NaV2O5 (No. 2) | DFT (r2SCAN) | unit cell volume (Z = 4) 411.8 Å³ | volume per atom 12.87 Å³
RhSbS (No. 31) | revTPSS | volume of the conventional unit cell (Z = 2) 113.9 Å³ | volume per atom 18.98 Å³
YBa2Cu3O7 (Pmmm) | PET-OMat-S (machine-learned potential) | unit cell volume 178.0 Å³ | number of formula units Z 1 | volume per atom 13.69 Å³
Au2CuPd7Sn2 (No. 8) | DFT-PBEsol | conventional cell volume (24 atoms) 372.5 Å³ | volume per atom 15.52 Å³
LiMgP (No. 62) | DFT (r2SCAN) | volume of the unit cell 216.7 Å³ | number of formula units Z 4
potassium tetraborate (No. 2) | r²SCAN+rVV10 | volume of the conventional unit cell (Z = 4) 606.8 Å³
SrAcGaO4 (No. 107) | DFT (r2SCAN) | unit cell volume (Z = 2) 194.7 Å³
NaPtSi3 (I4mm) | DFT (r2SCAN) | conventional cell volume 171.7 Å³ | number of formula units Z 2
ScAgSn (No. 38) | SOGGA | unit cell volume (6 atoms) 120.6 Å³ | volume per atom 20.09 Å³
LaFe2C2 (No. 139) | MACE-MPA-0 (machine-learned potential) | unit-cell volume (10 atoms) 124.0 Å³ | volume per atom 12.40 Å³
AgCuTh2N2Te2 (No. 115) | DFT (r2SCAN) | cell volume (Z = 1) 170.5 Å³
Ta4CP (C2/m) | hybrid DFT (HSE06) | volume of the conventional unit cell 185.1 Å³ | number of formula units Z 2
Ti2W5 (C2/m) | DFT (r2SCAN) | unit cell volume (14 atoms) 223.9 Å³
Pd4Ni4Ge3Si5 (Pm) | MACE-MPA-0 (machine-learned potential) | unit cell volume 224.3 Å³ | number of formula units Z 1
MgPbSeS (No. 109) | PET-MAD-S 1.6 (machine-learned potential) | cell volume 384.9 Å³ | number of formula units Z 4
epsilon-tantalum nitride (No. 189) | revTPSS | unit cell volume (6 atoms) 67.92 Å³